## ZrNb₃Fe₈ (space group P3̄m1)
r2SCAN results
magnetic moment: 16.86 μB per formula unit

## Cu3Mg(OH)6Cl2 (space group P-3m1)
HSEsol results
magnetic moment: 3.00 μB per formula unit